r2SCAN meta-GGA run on Y2Rh3Si2 in Pbam finished: unit cell volume (Z = 2) = 242.8 Å³
r2SCAN meta-GGA run on tetragonal Y₃InZn₂ in P4/mmm, tetragonal finished: volume of the conventional unit cell = 143.4 Å³, number of atoms in the cell = 6, volume per atom = 23.90 Å³
HSE06 hybrid DFT run on tetragonal Cs₂K₂Mg₄Sb₃As in I4mm, tetragonal finished: cell volume = 809.2 Å³, number of formula units Z = 2, volume per atom = 33.72 Å³
SevenNet-0 (machine-learned potential) run on monoclinic Ga₂AlP₃ in Cm, monoclinic finished: unit cell volume (24 atoms) = 501.0 Å³
DFT (PBEsol) run on orthorhombic Cs₂VI₃F in Immm, orthorhombic finished: volume of the conventional unit cell (14 atoms) = 488.2 Å³
r2SCAN+rVV10 run on monoclinic Na₂Y(CO₃)₂(OH) in C2/c, monoclinic finished: unit-cell volume = 1170 Å³, number of atoms in the cell = 104
HSEsol run on orthorhombic Sr₂CuPdCl₈ in Fmmm, orthorhombic (remark: not the ground state) finished: unit cell volume (48 atoms) = 1172 Å³, volume per atom = 24.43 Å³
DFT-LDA run on tetragonal Ti₃Zn₂Ge in P4/mmm, tetragonal finished: volume of the unit cell (Z = 1) = 86.44 Å³
HSE06 hybrid DFT run on monoclinic Ga₂Se₃ finished: unit cell volume (20 atoms) = 509.8 Å³
r2SCAN meta-GGA run on monoclinic SrCaAs₂O₇ in P2₁/c, monoclinic finished: conventional cell volume (44 atoms) = 673.2 Å³, volume per atom = 15.30 Å³
r2SCAN meta-GGA run on orthorhombic Ga₄AlSb₃As₂ in Imm2, orthorhombic finished: cell volume = 527.5 Å³, number of formula units Z = 2
HSE06 hybrid DFT run on orthorhombic Pb₄S₃Te in Fmmm, orthorhombic finished: unit cell volume = 1825 Å³, number of atoms in the cell = 64